{"formula": "CaCo2Ga3", "sg": "P6/mmm, #191", "xc": "r²SCAN", "E_above_hull [meV/atom]": 107, "cohesive energy per atom [eV per atom]": 3.60, "density of states at the Fermi energy [per eV per atom]": 0.60, "bare Sommerfeld coefficient [mJ/(mol K²)]": 8.46, "crystallographic density Dx [g cm⁻³]": 6.37}
{"formula": "Ni2CuAuTe8", "sg": "C2/m, #12", "xc": "PBEsol+DMFT", "Sommerfeld coefficient γ [mJ/(mol K²)]": 17.65}
{"formula": "CaY2Al9", "sg": "R-3m, #166", "xc": "r²SCAN", "E_above_hull [meV/atom]": 39, "cohesive energy per atom [eV per atom]": 3.92, "density of states at the Fermi energy [per eV per atom]": 0.37, "bare Sommerfeld coefficient [mJ/(mol K²)]": 10.6, "crystallographic density Dx [g cm⁻³]": 3.22}
{"formula": "CaTi4(AsO4)6", "sg": "R-3, #148", "xc": "r²SCAN", "isochoric heat capacity CV at T = 50 K [J/(mol K)]": 98, "isochoric heat capacity CV at T = 100 K [J/(mol K)]": 259, "isochoric heat capacity CV at T = 200 K [J/(mol K)]": 494, "isochoric heat capacity CV at T = 298 K [J/(mol K)]": 623, "isochoric heat capacity CV at T = 600 K [J/(mol K)]": 784, "isochoric heat capacity CV at T = 1000 K [J/(mol K)]": 836}
{"formula": "La2Ir3NiP4", "sg": "P-4m2, #115", "case": "+1.2% shear strain between [110] and [001]", "xc": "PBEsol+DMFT", "Sommerfeld coefficient γ [mJ/(mol K²)]": 13.99}
{"formula": "Y2AuGa7", "sg": "P4mm", "xc": "r²SCAN", "E_above_hull [meV/atom]": 42, "cohesive energy per atom [eV per atom]": 3.66, "density of states at the Fermi energy [per eV per atom]": 0.20, "bare Sommerfeld coefficient [mJ/(mol K²)]": 4.7, "crystallographic density Dx [g cm⁻³]": 7.48, "formation energy per atom including spin-orbit coupling [eV per atom]": -0.512}
{"formula": "Li4MnBr6F", "sg": "F-43m, #216", "xc": "r²SCAN+U+rVV10", "E_above_hull [meV/atom]": 104, "density of states at the Fermi energy [per eV per atom]": 0.33, "bare Sommerfeld coefficient [mJ/(mol K²)]": 9.2, "crystallographic density Dx [g cm⁻³]": 3.20}
{"formula": "Tb(HCO2)3", "sg": "R3m, #160", "xc": "r²SCAN", "S_vib(50 K) [J/(mol K)]": 12, "S_vib(100 K) [J/(mol K)]": 51, "S_vib(200 K) [J/(mol K)]": 133, "S_vib(298 K) [J/(mol K)]": 196, "S_vib(600 K) [J/(mol K)]": 338, "S_vib(1000 K) [J/(mol K)]": 467}
{"formula": "PrNiIn4", "sg": "Cmcm, #63", "xc": "r²SCAN", "E_above_hull [meV/atom]": 0.0, "density of states at the Fermi energy [per eV per atom]": 0.37, "bare Sommerfeld coefficient [mJ/(mol K²)]": 5.22, "crystallographic density Dx [g cm⁻³]": 8.07}
{"formula": "Ti3Mn4Al", "sg": "P4/mmm, #123", "xc": "r²SCAN", "cohesive energy per atom [eV per atom]": 4.01, "density of states at the Fermi energy [per eV per atom]": 0.85, "bare Sommerfeld coefficient [mJ/(mol K²)]": 16.00, "crystallographic density Dx [g cm⁻³]": 5.60}
{"formula": "(110) ZrTi4Co surface", "sg": "P4/mmm, #123", "case": "6.3 Å film", "xc": "PBEsol+DMFT", "Sommerfeld coefficient γ [mJ/(mol K²)]": 28.644}
{"formula": "YZrB4", "sg": "P6/mmm, #191", "xc": "r²SCAN", "absolute entropy at 298.15 K [J/(mol K)]": 80.94}
{"formula": "CaIr2B2", "sg": "Fddd, #70", "xc": "r²SCAN", "E_above_hull [meV/atom]": 0.0, "cohesive energy per atom [eV per atom]": 6.52, "density of states at the Fermi energy [per eV per atom]": 0.14, "bare Sommerfeld coefficient [mJ/(mol K²)]": 1.70, "crystallographic density Dx [g cm⁻³]": 10.12, "formation energy per atom including spin-orbit coupling [eV per atom]": -0.762}
{"formula": "HfW2MoSi4", "sg": "Pm, #6", "xc": "PBEsol+DMFT", "Sommerfeld coefficient γ [mJ/(mol K²)]": 8.048}
{"formula": "beta-Zr2O(PO4)2", "xc": "r²SCAN", "isochoric heat capacity CV at T = 50 K [J/(mol K)]": 27, "isochoric heat capacity CV at T = 100 K [J/(mol K)]": 87, "isochoric heat capacity CV at T = 200 K [J/(mol K)]": 168, "isochoric heat capacity CV at T = 298 K [J/(mol K)]": 214, "isochoric heat capacity CV at T = 600 K [J/(mol K)]": 281, "isochoric heat capacity CV at T = 1000 K [J/(mol K)]": 307}
{"formula": "La2NiSb", "sg": "Amm2, #38", "case": "on the lattice of Sc2NiSb", "xc": "PBEsol+DMFT", "Sommerfeld coefficient γ [mJ/(mol K²)]": 7.576}
{"formula": "Mg4IrPt2", "sg": "R-3m", "xc": "r²SCAN", "E_above_hull [meV/atom]": 80, "cohesive energy per atom [eV per atom]": 4.24, "density of states at the Fermi energy [per eV per atom]": 0.25, "bare Sommerfeld coefficient [mJ/(mol K²)]": 4.20, "crystallographic density Dx [g cm⁻³]": 9.41, "formation energy per atom including spin-orbit coupling [eV per atom]": -0.590}
{"formula": "LiEuPd2As2", "sg": "P-3m1, #164", "xc": "r²SCAN", "E_above_hull [meV/atom]": 0.0, "cohesive energy per atom [eV per atom]": 3.85, "density of states at the Fermi energy [per eV per atom]": 0.56, "bare Sommerfeld coefficient [mJ/(mol K²)]": 7.92, "crystallographic density Dx [g cm⁻³]": 7.91}
{"formula": "Sc4Ag2ZnIn", "sg": "R-3m, #166", "xc": "r²SCAN", "E_above_hull [meV/atom]": 17, "cohesive energy per atom [eV per atom]": 3.59, "density of states at the Fermi energy [per eV per atom]": 0.66, "bare Sommerfeld coefficient [mJ/(mol K²)]": 12.48, "crystallographic density Dx [g cm⁻³]": 5.90}
{"formula": "LuCoPO", "sg": "P4/nmm, #129", "case": "+1.5% biaxial strain in the (001) plane", "xc": "PBEsol+DMFT", "Sommerfeld coefficient γ [mJ/(mol K²)]": 8.724}
{"formula": "IrCo6Ti5", "sg": "Cmmm, #65", "xc": "PBEsol+DMFT", "Sommerfeld coefficient γ [mJ/(mol K²)]": 28.68}
{"formula": "Ba3Sc2WO9", "sg": "P-3m1, #164", "xc": "r²SCAN", "S_vib(50 K) [J/(mol K)]": 27, "S_vib(100 K) [J/(mol K)]": 98, "S_vib(200 K) [J/(mol K)]": 237, "S_vib(298 K) [J/(mol K)]": 350, "S_vib(600 K) [J/(mol K)]": 582, "S_vib(1000 K) [J/(mol K)]": 765}
{"formula": "YRhC", "sg": "P42/mmc, #131", "xc": "PBEsol+DMFT", "Sommerfeld coefficient γ [mJ/(mol K²)]": 3.651}
{"formula": "La2Zn2S5", "sg": "Pnma, #62", "xc": "PET-MAD, harmonic, at constant volume, on a structure that the potential relaxed and DFT didn't", "harmonic heat capacity at 298 K by a learned potential [J/(mol K)]": 208.8}
{"formula": "Sr4Rh7P6", "sg": "Im-3m, #229", "xc": "r²SCAN", "E_above_hull [meV/atom]": 238, "cohesive energy per atom [eV per atom]": 4.71, "density of states at the Fermi energy [per eV per atom]": 0.26, "bare Sommerfeld coefficient [mJ/(mol K²)]": 10.5, "crystallographic density Dx [g cm⁻³]": 6.91}
{"formula": "ZrMnPd6", "sg": "P4/mmm, #123", "xc": "r²SCAN", "E_above_hull [meV/atom]": 1, "cohesive energy per atom [eV per atom]": 4.81, "density of states at the Fermi energy [per eV per atom]": 0.61, "bare Sommerfeld coefficient [mJ/(mol K²)]": 11.44, "crystallographic density Dx [g cm⁻³]": 10.53}
{"formula": "La2Pt4CuSi3", "sg": "P-4m2", "xc": "r²SCAN", "E_above_hull [meV/atom]": 5, "cohesive energy per atom [eV per atom]": 5.93, "density of states at the Fermi energy [per eV per atom]": 0.39, "bare Sommerfeld coefficient [mJ/(mol K²)]": 9.1, "crystallographic density Dx [g cm⁻³]": 10.94, "formation energy per atom including spin-orbit coupling [eV per atom]": -1.069}
{"formula": "BaAgO2", "sg": "Cmcm, #63", "xc": "r²SCAN", "E_above_hull [meV/atom]": 52, "cohesive energy per atom [eV per atom]": 4.22, "density of states at the Fermi energy [per eV per atom]": 0.16, "bare Sommerfeld coefficient [mJ/(mol K²)]": 1.48, "crystallographic density Dx [g cm⁻³]": 6.36}
{"formula": "ZrSnO3", "sg": "R-3, #148", "xc": "r²SCAN+rVV10", "isochoric heat capacity CV at T = 50 K [J/(mol K)]": 19.5, "isochoric heat capacity CV at T = 100 K [J/(mol K)]": 45.5, "isochoric heat capacity CV at T = 200 K [J/(mol K)]": 82.5, "isochoric heat capacity CV at T = 298 K [J/(mol K)]": 100.5, "isochoric heat capacity CV at T = 600 K [J/(mol K)]": 117.5, "isochoric heat capacity CV at T = 1000 K [J/(mol K)]": 122.0}
{"formula": "LiTi2N3", "sg": "Immm, #71", "xc": "r²SCAN, harmonic", "edge wavenumber ratio ν_high/ν_low for the first gap in the r2SCAN lattice vibration spectrum (1 in the absence of a gap)": 1, "zero-point energy (r2SCAN) [meV/atom]": 76.3, "r2SCAN vibrational entropy at 298 K [J/(mol K)]": 89.4}
{"formula": "SrYCuSe2S", "sg": "Cmcm, #63", "xc": "r²SCAN", "S_vib(50 K) [J/(mol K)]": 26.4, "S_vib(100 K) [J/(mol K)]": 81.6, "S_vib(200 K) [J/(mol K)]": 166.2, "S_vib(298 K) [J/(mol K)]": 221.4, "S_vib(600 K) [J/(mol K)]": 323.4, "S_vib(1000 K) [J/(mol K)]": 399.6}
{"formula": "Ba2SrRuO6", "sg": "I4/m", "xc": "r²SCAN", "isochoric heat capacity CV at T = 50 K [J/(mol K)]": 60, "isochoric heat capacity CV at T = 100 K [J/(mol K)]": 116, "isochoric heat capacity CV at T = 200 K [J/(mol K)]": 180, "isochoric heat capacity CV at T = 298 K [J/(mol K)]": 210, "isochoric heat capacity CV at T = 600 K [J/(mol K)]": 238, "isochoric heat capacity CV at T = 1000 K [J/(mol K)]": 245}